When CoRu6 [R-3m] is calculated with vdW-DF2, the computed band gap is 0.0 eV. When Ge2Bi2Se5 [Cm] is calculated with evGW0@r²SCAN, the computed band gap is 0.5 eV. We ran r²SCAN on MnNb2Te4 [C2/m] (spiral order, spins rotating in 120° steps) and found that its computed band gap is 0.0 eV. When Ti6Al2N [P-3m1] is calculated with HSE06, the computed band gap is 0.0 eV.